{"compound": "orthorhombic Si4 Ti5", "space_group": "Pnma, no. 62", "method": "r2SCAN", "cell volume V (36 atoms) [Å³]": 542.9, "volume per atom [Å³]": 15.08}
{"compound": "Sc2InGaN4", "space_group": "Cmmm", "method": "PET-OMAD-S+D3(BJ) (machine-learned potential)", "cell volume V [Å³]": 174.2, "number of formula units Z": 2, "volume per atom [Å³]": 10.89}